First-principles data

1. La2NbO4 in Ama2: DFT-r2SCAN unit-cell volume (Z = 8) 879.2 Å³